{"compound": "AgGaSe2O8", "space_group": "C2/m", "system": "-2% biaxial strain in the (001) plane", "method": "DFT (PBEsol)", "energy difference ΔE with respect to the unstrained lattice [meV/atom]": 4.432, "average of the two in-plane principal stresses (tension taken as positive) [GPa]": -2.715}
{"compound": "orthorhombic PtPd₂Al", "space_group": "Fmmm", "system": "+1% uniaxial strain along [100]", "method": "EAM (force field)", "remark": "doubtful", "energy difference ΔE with respect to the unstrained lattice [meV/atom]": 0.444, "uniaxial normal stress (compression negative) [GPa]": 1.003}
{"compound": "trigonal SrMg₂H₆", "space_group": "P3̄1m", "system": "-1.5% biaxial strain in the (11-20) plane", "method": "DFT (r2SCAN)", "energy difference ΔE with respect to the unstrained lattice [meV/atom]": 1.275, "average of the two in-plane principal stresses (tension taken as positive) [GPa]": -1.066}
{"compound": "Au2AsPO8", "space_group": "C2", "system": "+2.4% uniaxial strain along [010]", "method": "PET-OMat-S (machine-learned potential)", "remark": "doubtful: it relaxed to a cell whose proportions differ from the given one's by over 8%", "energy difference ΔE with respect to the unstrained lattice [meV/atom]": 0.160, "uniaxial normal stress (compression negative) [GPa]": 0.117}
{"compound": "tetragonal V₅S₄", "space_group": "I4/m", "system": "-1.2% biaxial strain in the (100) plane", "method": "MACE-MPA-0 (machine-learned potential)", "energy difference ΔE with respect to the unstrained lattice [meV/atom]": 2.484, "average of the two in-plane principal stresses (tension taken as positive) [GPa]": -2.430}
{"compound": "tetragonal Zn₄SeSPo₂", "space_group": "I4̄", "system": "+3% uniaxial strain along [110]", "method": "PBEsol+D3", "energy difference ΔE with respect to the unstrained lattice [meV/atom]": 3.739, "uniaxial normal stress (compression negative) [GPa]": 1.575}
{"compound": "CdI2-type SiS₂", "space_group": "P3̄m1", "system": "+0.75% uniaxial strain along [11-20]", "method": "optB88-vdW", "energy difference ΔE with respect to the unstrained lattice [meV/atom]": 0.582, "uniaxial normal stress (compression negative) [GPa]": 1.315}
{"compound": "tetragonal Ga₃BP₄", "space_group": "P4̄m2", "system": "+1.5% biaxial strain in the (001) plane", "method": "MACE-MPA-0+D3(BJ) (machine-learned potential)", "energy difference ΔE with respect to the unstrained lattice [meV/atom]": 2.770, "average of the two in-plane principal stresses (tension taken as positive) [GPa]": 1.663}
{"compound": "Mg2NiGaO6", "space_group": "R3", "system": "-0.5% biaxial strain in the (0001) plane", "method": "MACE-MPA-0 (machine-learned potential)", "energy difference ΔE with respect to the unstrained lattice [meV/atom]": 0.394, "average of the two in-plane principal stresses (tension taken as positive) [GPa]": -1.278}
{"compound": "zinc-blende HgTe", "system": "+0.5% biaxial strain in the (110) plane", "method": "DFT (r2SCAN)", "energy difference ΔE with respect to the unstrained lattice [meV/atom]": 0.325, "average of the two in-plane principal stresses (tension taken as positive) [GPa]": 0.305}
{"compound": "tetragonal MgCd₂Zn₂O₅", "space_group": "I4̄m2", "system": "+1.6% biaxial strain in the (001) plane", "method": "MACE-MPA-0 (machine-learned potential)", "energy difference ΔE with respect to the unstrained lattice [meV/atom]": 1.665, "average of the two in-plane principal stresses (tension taken as positive) [GPa]": 1.162}
{"compound": "LaCu2BiO2Se2", "space_group": "P4mm", "system": "+0.5% biaxial strain in the (100) plane", "method": "MACE-MPA-0 (machine-learned potential)", "energy difference ΔE with respect to the unstrained lattice [meV/atom]": 0.346, "average of the two in-plane principal stresses (tension taken as positive) [GPa]": 0.609}
{"compound": "tetragonal MgMnSi", "space_group": "P4/nmm", "system": "+2.4% uniaxial strain along [001], other dimensions held", "method": "DFT (PBEsol)", "energy difference ΔE with respect to the unstrained lattice [meV/atom]": 4.198, "uniaxial normal stress (compression negative) [GPa]": 3.745}
{"compound": "monoclinic Ag₂PbO₂", "space_group": "C2/c", "system": "+2.4% biaxial strain in the (010) plane", "method": "DFT (r2SCAN)", "energy difference ΔE with respect to the unstrained lattice [meV/atom]": 5.476, "average of the two in-plane principal stresses (tension taken as positive) [GPa]": 2.053}
{"compound": "InGaZnO4", "space_group": "R3m", "system": "-3% biaxial strain in the (0001) plane", "method": "DFT (PBEsol)", "energy difference ΔE with respect to the unstrained lattice [meV/atom]": 21.22, "average of the two in-plane principal stresses (tension taken as positive) [GPa]": -9.706}
{"compound": "L21 TiCo₂Al", "system": "+3.6% biaxial strain in the (001) plane, other dimensions held", "method": "SevenNet-0 (machine-learned potential)", "energy difference ΔE with respect to the unstrained lattice [meV/atom]": 31.48, "average of the two in-plane principal stresses (tension taken as positive) [GPa]": 10.46}
{"compound": "zinc-blende SiGe", "space_group": "F-43m", "system": "+2.4% biaxial strain in the (111) plane", "method": "Tersoff (force field)", "energy difference ΔE with respect to the unstrained lattice [meV/atom]": 14.72, "average of the two in-plane principal stresses (tension taken as positive) [GPa]": 4.451}
{"compound": "trigonal Cd₃Zn₃S₂Se₄", "space_group": "P3m1", "system": "+1.6% uniaxial strain along [1-100]", "method": "PET-OMat-S (machine-learned potential)", "energy difference ΔE with respect to the unstrained lattice [meV/atom]": 1.105, "uniaxial normal stress (compression negative) [GPa]": 0.860}
{"compound": "tetragonal BaZn₂Bi₂", "space_group": "I4/mmm", "system": "+1.5% uniaxial strain along [110]", "method": "MACE-MPA-0 (machine-learned potential)", "energy difference ΔE with respect to the unstrained lattice [meV/atom]": 0.371, "uniaxial normal stress (compression negative) [GPa]": 0.268}
{"compound": "rhombohedral PdNiO₂", "space_group": "R3̄m", "system": "+1% biaxial strain in the (0001) plane, other dimensions held", "method": "MACE-MPA-0 (machine-learned potential)", "energy difference ΔE with respect to the unstrained lattice [meV/atom]": 1.452, "average of the two in-plane principal stresses (tension taken as positive) [GPa]": 2.061}
{"compound": "Pb2SeS", "space_group": "P4/mmm", "system": "+0.75% biaxial strain in the (001) plane", "method": "TPSS", "energy difference ΔE with respect to the unstrained lattice [meV/atom]": 1.370, "average of the two in-plane principal stresses (tension taken as positive) [GPa]": 1.027}
{"compound": "wurtzite BN", "system": "+1% biaxial strain in the (11-20) plane", "method": "non-SCC DFTB (tight binding)", "energy difference ΔE with respect to the unstrained lattice [meV/atom]": 2.768, "average of the two in-plane principal stresses (tension taken as positive) [GPa]": 6.782}
{"compound": "tetragonal ZrGeO₄", "space_group": "I4₁/a", "system": "+4.5% biaxial strain in the (001) plane, other dimensions held", "method": "DFT (PBEsol)", "energy difference ΔE with respect to the unstrained lattice [meV/atom]": 68.57, "average of the two in-plane principal stresses (tension taken as positive) [GPa]": 21.21}
{"compound": "rhombohedral Zn₂Ga₃AlO₈", "space_group": "R3̄m", "system": "+3% biaxial strain in the (0001) plane", "method": "SevenNet-l3i5 (machine-learned potential)", "energy difference ΔE with respect to the unstrained lattice [meV/atom]": 19.82, "average of the two in-plane principal stresses (tension taken as positive) [GPa]": 9.623}